Calculated properties

Compound	Space group	Theory	Bulk modulus [GPa]
SrRh2Si2	I4/mmm	r2SCAN	92
TiFeAs2	P-3m1	r2SCAN	95
HfCo5	Cmmm	PET-OMat-S (machine-learned potential)	168
Cu2InGaS4	I-4	PBEsol	81